DFT results

ZrO5S in C2/c was studied in r²SCAN shifted to the HSE06 gap, where its photon energy hν at the 1 per micron onset of direct absorption equals 5.91 eV, its calculated E_onset − E_g equals 0.06 eV, its photon energy hν at the 10 per micron onset of direct absorption equals 6.18 eV, its coefficient of direct absorption for 589 nm light equals 0.00 per μm and its ideal PCE at 0.5 μm absorber thickness (direct transitions only) equals 0.0 %. Within r²SCAN+rVV10 shifted to the HSE06 gap, MnBa2Te2F2 in P-4m2 is found to have a photon energy hν at the 1 per micron onset of direct absorption of 2.99 eV, a calculated E_onset − E_g of 0.29 eV, a photon energy hν at the 10 per micron onset of direct absorption of 3.37 eV, a coefficient of direct absorption for 589 nm light of 0.00 per μm and an ideal PCE at 0.5 μm absorber thickness (direct transitions only) of 5.2 %. Within r²SCAN+rVV10 shifted to the HSE06 gap, C8H12CuN18O6 in P-1 is found to have a photon energy hν at the 1 per micron onset of direct absorption of 5.72 eV, a calculated E_onset − E_g of 1.64 eV, a photon energy hν at the 10 per micron onset of direct absorption of 6.56 eV, a coefficient of direct absorption for 589 nm light of 0.00 per μm and an ideal PCE at 0.5 μm absorber thickness (direct transitions only) of 0.0 %. NbK3O2S2 in Fmm2 was studied in r²SCAN+rVV10 shifted to the HSE06 gap, where its photon energy hν at the 1 per micron onset of direct absorption equals 4.22 eV, its calculated E_onset − E_g equals 0.16 eV, its photon energy hν at the 10 per micron onset of direct absorption equals 4.36 eV, its coefficient of direct absorption for 589 nm light equals 0.00 per μm and its ideal PCE at 0.5 μm absorber thickness (direct transitions only) equals 0.0 %. Within r²SCAN+U shifted to the HSE06 gap, Li6NiCo(CO3)2(PO4)2 in Pm is found to have a photon energy hν at the 1 per micron onset of direct absorption of 5.75 eV, a calculated E_onset − E_g of 0.86 eV, a photon energy hν at the 10 per micron onset of direct absorption of 6.06 eV, a coefficient of direct absorption for 589 nm light of 0.00 per μm and an ideal PCE at 0.5 μm absorber thickness (direct transitions only) of 0.0 %. CsCl5 in C2/m was studied in r²SCAN+rVV10 shifted to the HSE06 gap, where its photon energy hν at the 1 per micron onset of direct absorption equals 3.75 eV, its calculated E_onset − E_g equals 0.24 eV, its photon energy hν at the 10 per micron onset of direct absorption equals 3.85 eV, its coefficient of direct absorption for 589 nm light equals 0.00 per μm and its ideal PCE at 0.5 μm absorber thickness (direct transitions only) equals 0.4 %. Within r²SCAN shifted to the HSE06 gap, scheelite-type TcNaO4 is found to have a photon energy hν at the 1 per micron onset of direct absorption of 4.48 eV, a calculated E_onset − E_g of 0.27 eV, a photon energy hν at the 10 per micron onset of direct absorption of 4.61 eV, a coefficient of direct absorption for 589 nm light of 0.00 per μm and an ideal PCE at 0.5 μm absorber thickness (direct transitions only) of 0.0 %. Zn3Sr4F14 in P-62m was studied in r²SCAN shifted to the HSE06 gap, where its photon energy hν at the 1 per micron onset of direct absorption equals 8.09 eV, its calculated E_onset − E_g equals 0.68 eV, its photon energy hν at the 10 per micron onset of direct absorption equals 8.74 eV, its coefficient of direct absorption for 589 nm light equals 0.00 per μm and its ideal PCE at 0.5 μm absorber thickness (direct transitions only) equals 0.0 %. Within r²SCAN shifted to the HSE06 gap, LiH2PO3 in Pna2_1 is found to have a photon energy hν at the 1 per micron onset of direct absorption of 8.95 eV, a calculated E_onset − E_g of 0.01 eV, a photon energy hν at the 10 per micron onset of direct absorption of 9.14 eV, a coefficient of direct absorption for 589 nm light of 0.00 per μm and an ideal PCE at 0.5 μm absorber thickness (direct transitions only) of 0.0 %. Within r²SCAN shifted to the HSE06 gap, Rb3Ca2PaO6 in C2/m is found to have a photon energy hν at the 1 per micron onset of direct absorption of 5.40 eV, a calculated E_onset − E_g of 0.10 eV, a photon energy hν at the 10 per micron onset of direct absorption of 6.27 eV, a coefficient of direct absorption for 589 nm light of 0.00 per μm and an ideal PCE at 0.5 μm absorber thickness (direct transitions only) of 0.0 %. Within r²SCAN shifted to the HSE06 gap, Zr3YF15 in P-1 is found to have a photon energy hν at the 1 per micron onset of direct absorption of 8.23 eV, a calculated E_onset − E_g of 0.11 eV, a photon energy hν at the 10 per micron onset of direct absorption of 8.65 eV, a coefficient of direct absorption for 589 nm light of 0.00 per μm and an ideal PCE at 0.5 μm absorber thickness (direct transitions only) of 0.0 %. Within r²SCAN+rVV10 shifted to the HSE06 gap, Cd2TlCs2Br7 in I4/mmm is found to have a photon energy hν at the 1 per micron onset of direct absorption of 3.27 eV, a calculated E_onset − E_g of 0.56 eV, a photon energy hν at the 10 per micron onset of direct absorption of 4.95 eV, a coefficient of direct absorption for 589 nm light of 0.00 per μm and an ideal PCE at 0.5 μm absorber thickness (direct transitions only) of 1.9 %. Within r²SCAN shifted to the HSE06 gap, RuBa2K3O6 in C2/m is found to have a photon energy hν at the 1 per micron onset of direct absorption of 3.04 eV, a calculated E_onset − E_g of 0.09 eV, a photon energy hν at the 10 per micron onset of direct absorption of 3.11 eV, a coefficient of direct absorption for 589 nm light of 0.00 per μm and an ideal PCE at 0.5 μm absorber thickness (direct transitions only) of 2.8 %. Within r²SCAN shifted to the HSE06 gap, ScBeTlS3 in Cmcm is found to have a photon energy hν at the 1 per micron onset of direct absorption of 2.95 eV, a calculated E_onset − E_g of 0.29 eV, a photon energy hν at the 10 per micron onset of direct absorption of 3.36 eV, a coefficient of direct absorption for 589 nm light of 0.00 per μm and an ideal PCE at 0.5 μm absorber thickness (direct transitions only) of 5.1 %. PbBaNa2Br6 in R3 was studied in r²SCAN shifted to the HSE06 gap+SOC, where its photon energy hν at the 1 per micron onset of direct absorption equals 4.01 eV, its calculated E_onset − E_g equals 0.06 eV, its photon energy hν at the 10 per micron onset of direct absorption equals 4.01 eV, its coefficient of direct absorption for 589 nm light equals 0.00 per μm and its ideal PCE at 0.5 μm absorber thickness (direct transitions only) equals 0.0 %. Ba2(H2PO3)2(C2O4) in C2/c was studied in r²SCAN+rVV10 shifted to the HSE06 gap, where its photon energy hν at the 1 per micron onset of direct absorption equals 5.68 eV, its calculated E_onset − E_g equals 0.26 eV, its photon energy hν at the 10 per micron onset of direct absorption equals 6.70 eV, its coefficient of direct absorption for 589 nm light equals 0.00 per μm and its ideal PCE at 0.5 μm absorber thickness (direct transitions only) equals 0.0 %.